{"formula": "rhombohedral CaO12W6", "sg": "R-3, #148", "xc": "r²SCAN", "unit cell volume (hexagonal axes) [Å³]": 714.8, "number of formula units Z": 3, "volume per atom [Å³]": 12.54}
{"formula": "ScInN2", "sg": "Amm2", "xc": "HSE06", "unit cell volume (24 atoms) [Å³]": 286.2}
{"formula": "hexagonal Fe3GaSi2", "sg": "P6/mmm, #191", "xc": "MACE-MPA-0 (machine-learned potential)", "unit-cell volume [Å³]": 81.74, "number of atoms in the cell": 6}
{"formula": "tetragonal Ag2GaInSe4", "sg": "I-4, #82", "xc": "SevenNet-0 (machine-learned potential)", "unit cell volume [Å³]": 438.5, "number of formula units Z": 2, "volume per atom [Å³]": 27.40}